Computed values

crystal; symmetry; theory; result
Ga3ZnCa; I-4m2; HSE12; "conventional cell volume 194.8 Å³; number of atoms in the cell 10"
Cu3Ag; Cmmm; r²SCAN; "conventional cell volume 104.1 Å³; number of atoms in the cell 8"
Ga8Ir4FeMn; C2/m; PET-OMat-S (machine-learned potential); "conventional cell volume 429.4 Å³; number of atoms in the cell 28"
MoAl6O12; R-3; GGA-PBEsol; conventional cell volume (hexagonal axes, 57 atoms) 516.4 Å³
Zn4BeS5; I-4m2; r2SCAN+rVV10; "conventional cell volume 365.8 Å³; number of atoms in the cell 20"
AlInTi4N2; P-6m2; GGA-PBEsol; "conventional cell volume 107.6 Å³; number of formula units Z 1"
Ga3PtCa2; P63/mmc; r²SCAN; "conventional cell volume 229.6 Å³; number of atoms in the cell 12; volume per atom 19.13 Å³"
Al6Ni3Pt; P3m1; EAM (force field); "conventional cell volume 158.1 Å³; number of atoms in the cell 10"